r2SCAN+rVV10 predicts that AsBi3Se2 (space group C2/c, #15) has a volume-normalised absorption cross-section of a small spherical particle in water over 400–700 nm of 7.7 μm²/μm³ and a volume-normalised absorption cross-section of a small spherical particle in water over 700–1350 nm of 3.6 μm²/μm³.
r2SCAN+rVV10 shifted to the HSE06 gap gives C10H18BrNO4S (space group P21, #4) an energy at which direct absorption first reaches 1 per micrometre of 5.05 eV, a calculated absorption onset relative to the band gap of 0.09 eV, an energy at which direct absorption first reaches 10 per micrometre of 6.84 eV, an α_direct at λ = 589 nm of 0.00 per μm and a maximum theoretical PV efficiency for a 0.5-micrometer-thick absorber (direct absorption only) of 0.0 %.
DFT-r2SCAN gives ReSiTa (space group Ima2, #46) a CIELAB lightness of 79, a redness (a*) of -2, a color parameter b* of 2 and a CIE 1976 a,b chroma of 3.
DFT-r2SCAN gives GeIrRhTi (space group I-4m2, #119) a formation energy per atom of -0.77 eV per atom.
DFT-PBEsol gives ScAlN2 (space group P3m1) (at 5 GPa) a calculated band gap of 3.28 eV.
DFT-r2SCAN predicts that AgCuRhO4 (space group Imma) has a MFA critical temperature Tc of 274 K, a Weiss temperature of 203 K and a total magnon bandwidth W_mag of 255 meV.
r2SCAN+rVV10 predicts that tetragonal Si3Ge (110) [diamond structure (100)] covered by hexagonal Dy (10-10) (remark: this method failed a lab check: work of separation) has a work of interfacial separation of 2.87 J/m².
DFT-r2SCAN gives CaO6PdTe (space group P-31c, #163) a position of the strongest infrared absorption band of 510 1/cm, a band strength A of the most intense IR absorption of 2926 km/mol, a total intensity of the IR-active modes of 5300 km/mol and a highest infrared-active longitudinal optical mode frequency of 696 1/cm.